First-principles data

Within PBEsol, NaCrTe2 in R-3m is found to have a cell volume (hexagonal axes) of 360.5 Å³ and a number of formula units Z of 3.
Within PBEsol, TiSiN<sub>2</sub>O in Cc is found to have a cell volume V (Z = 4) of 283.6 Å³.
CdSe<sub>2</sub>O<sub>5</sub> in C2/c was studied in r2SCAN+D4, where its unit cell volume (Z = 4) equals 473.6 Å³.
rock-salt CaO was studied in PW91, where its unit cell volume equals 112.7 Å³, its number of formula units Z equals 4 and its volume per atom equals 14.09 Å³.
Within r2SCAN+rVV10, Zr<sub>2</sub>CoCuGe<sub>2</sub> in P3m1 is found to have a unit cell volume of 95.34 Å³ and a number of atoms in the cell of 6.
stannite-type Cu<sub>2</sub>HgSnSe<sub>4</sub> was studied in r2SCAN, where its unit cell volume (16 atoms) equals 395.5 Å³.
Within PBEsol, Pt<sub>2</sub>Pd<sub>4</sub>In in C2/m is found to have a cell volume V of 213.4 Å³ and a number of atoms in the cell of 14.
Within rVV10, CIN in Pmmn (remark: doubtful: it relaxed to a cell whose proportions differ from the given one's by over 8%) is found to have a unit-cell volume of 152.1 Å³ and a number of atoms in the cell of 6.
CsC2N3 in P1 was studied in PBEsol, where its unit-cell volume equals 213.2 Å³ and its number of formula units Z equals 2.
Within PET-OMat-S (machine-learned potential), hcp In is found to have a volume of the unit cell (2 atoms) of 55.56 Å³.
LiBiZrF<sub>8</sub> in I-4 was studied in r2SCAN, where its volume of the conventional unit cell equals 291.9 Å³ and its number of formula units Z equals 2.
Within SevenNet-l3i5 (machine-learned potential), Sr<sub>3</sub>Mg<sub>4</sub>Y in P4/mmm is found to have a conventional cell volume of 274.4 Å³, a number of atoms in the cell of 8 and a volume per atom of 34.30 Å³.
BaAcNpN<sub>4</sub> in I4mm was studied in r2SCAN, where its conventional cell volume equals 245.8 Å³ and its number of formula units Z equals 2.
Al<sub>3</sub>GaSb<sub>2</sub>As<sub>2</sub> in Amm2 was studied in LDA, where its unit-cell volume equals 428.7 Å³ and its number of formula units Z equals 2.
Within GAM, Sn8SSe3Te4 in R-3m is found to have a unit cell volume (hexagonal axes) of 1574 Å³ and a number of formula units Z of 3.
Within LDA, ZrIrRhNi in Pmmm is found to have a volume of the unit cell (4 atoms) of 56.33 Å³.